Calculated properties

Zr4PdGa in I422 / r2SCAN meta-GGA / spectral extent of optical hyperbolicity 0.00 eV / average interband ε₂ between 800 and 2500 nm 57
monoclinic BaCo2Si2O7 in C2/c, #15, T/K = 600 / r2SCAN+U / lattice thermal conductivity along the a axis within a single 100 nm grain 0.83 W/m-K / b-axis κph within one 100 nm crystallite 1.2 W/m-K / phonon thermal conductivity in the c direction inside one 100 nm grain 1.2 W/m-K
β-gallium(III) oxide in C2/m, #12, N dopant on an O site neighboring a Hf dopant on a Ga site / HSE06 hybrid DFT / association energy (energy cost of separating the pair) for Fermi level at the host's own trapped hole's level -2.39 eV / association energy (energy cost of separating the pair) for Fermi level in the middle of the gap 0.04 eV / association energy (energy cost of separating the pair) for Fermi level at the conduction band minimum 0.42 eV / association energy (energy cost of separating the pair) for neutral defects 2.13 eV
orthorhombic Be2BO2(BO3) in Ima2, #46 / DD-r2SCANH / computed bandgap energy 9.75 eV
monoclinic Ba2ZrTaS6 in P21/c, #14 / HSE06 with spin–orbit coupling / ni at 300 K 1.8e+21 cm⁻³ / ni at 600 K 1.8e+21 cm⁻³ / ni at 900 K 1.8e+21 cm⁻³
tetragonal Sc3TiNi2 in P4/mmm, #123 / AM05 / D(E) averaged from about 0.4 eV below to about 0.4 eV above EF 1.042 states/eV per atom
tetragonal Ba2NiPdN in P4/mmm, #123 / r2SCAN meta-GGA / number of electrons in occupied 2p states per N atom 4.4 / occupied N 2p band center relative to the Fermi level -3.71 eV
tetragonal NbW7 in P4/mmm, #123 / r2SCAN meta-GGA / 450 nm reflectance 52 % / 550 nm reflectance 55 % / 633 nm reflectance 58 % / 650 nm reflectance 58 %
tetragonal Cu2CdSnTe4 in I-42m, #121, Cu vacancy / HSE06 hybrid DFT / acceptor level (0/-) above Ev 0.04 eV / acceptor level (0/-) below Ec 0.67 eV
hexagonal Mg6PtAu2 in P-62m, #189 / r2SCAN meta-GGA (remark: metallic, and in good metals electrons carry most of the heat) / B/G ratio 2.76 / longitudinal elastic wave velocity (vl) 3.93 km/s / shear wave velocity 1.94 km/s / average speed of sound 2.18 km/s / ΘD 243 K / amorphous limit of the lattice thermal conductivity 0.61 W/m-K
tetragonal STO, Ni diffusing interstitially, q = +2 / RPA+ on HSE06's orbitals (remark: At the highest saddle the closed shell isn't the lowest electronic state; If the spin changes on the way, to 2 unpaired electrons, the barrier in r2SCAN could be as low as 1.77 eV; If the spin changes on the way, to 2 unpaired electrons, the barrier in HSE06 could be as low as 1.78 eV; this method missed its lab check) / energy barrier for migration in three dimensions 2.86 eV
Mn3Sn in Pmmn / r2SCAN meta-GGA / net magnetic moment μ 0.78 μ_B/atom